1. orthorhombic Sc$_{2}$IrCoGa$_{4}$ (#38): DFT-PBEsol cell volume V (Z = 2) 252.5 Å³, volume per atom 15.78 Å³
2. tetragonal Zr$_{2}$Pb (#140): PET-OMat-S (machine-learned potential) volume of the unit cell 288.1 Å³, number of formula units Z 4
3. tetragonal AgLa$_{2}$O$_{4}$ (#139): DFT-HSE06 unit cell volume (Z = 2) 212.4 Å³
4. orthorhombic CsZnPS$_{4}$ (#23): r2SCAN+rVV10 volume of the unit cell (14 atoms) 408.9 Å³, volume per atom 29.21 Å³
5. CaHg2 (Imma): SG4 unit-cell volume (Z = 4) 293.1 Å³, volume per atom 24.43 Å³
6. orthorhombic ThRhGe (#63): DFT-r2SCAN unit-cell volume 256.3 Å³, number of formula units Z 4
7. ScSiTe (P-6m2): r2SCAN+rVV10 unit cell volume 141.5 Å³, number of formula units Z 2, volume per atom 23.59 Å³
8. Li₂PtCl₆ (Fm3̄m, no. 225): OFR2 volume of the conventional unit cell (Z = 4) 826.5 Å³